Q: What does DFT (r2SCAN) give for La3Pd2B2N3 (I4/mmm, no. 139)?
A: The conventional cell volume is 306.0 Å³ and the number of atoms in the cell is 20.

Q: What does r²SCAN+D3(BJ) give for ZnSbS3 (C2/m, no. 12)?
A: The unit cell volume is 462.5 Å³, the number of formula units Z is 4 and the volume per atom is 23.13 Å³.

Q: What does PBE+D3(BJ) give for AlPN2 (P-6m2, no. 187)?
A: The unit cell volume is 48.66 Å³ and the number of atoms in the cell is 4.

Task: estimate the DFT (r2SCAN) result for MoO3 (P6/mmm).
Answer: volume of the unit cell 178.6 Å³, number of atoms in the cell 12 and volume per atom 14.88 Å³

Task: estimate the DFT-PBE result for ThFe2Si2 (thorium iron silicide) (I4/mmm, no. 139).
Answer: unit cell volume 157.1 Å³ and number of atoms in the cell 10

Q: What does DFT (r2SCAN) give for intermetallic Ti2CrPd (P4/mmm, no. 123)?
A: The cell volume V is 58.80 Å³ and the number of atoms in the cell is 4.

Q: What does HSEsol give for RbTlZn2F6 (rubidium thallium zinc fluoride) (Fm-3m, no. 225)?
A: The unit-cell volume is 546.0 Å³ and the number of formula units Z is 4.

Task: estimate the DFT (r2SCAN) result for intermetallic Mg3Cd (P6_3/mmc, no. 194).
Answer: cell volume V 170.8 Å³ and number of formula units Z 2

Q: What does DFT (r2SCAN) give for Ti4V2CN (P-3m1)?
A: The volume of the unit cell (8 atoms) is 104.0 Å³ and the volume per atom is 13.00 Å³.

Q: What does SCAN+rVV10 give for Be3HgTe4 (beryllium mercury telluride) (P-43m, no. 215)?
A: The cell volume (8 atoms) is 199.6 Å³.

Q: What does BEEF-vdW give for hexagonal ReB2 (P63/mmc)?
A: The volume of the conventional unit cell (Z = 2) is 55.02 Å³ and the volume per atom is 9.170 Å³.

Q: What does DFT (r2SCAN) give for Ca2Ge3O8 (C2/m, no. 12)?
A: The conventional cell volume (26 atoms) is 303.2 Å³.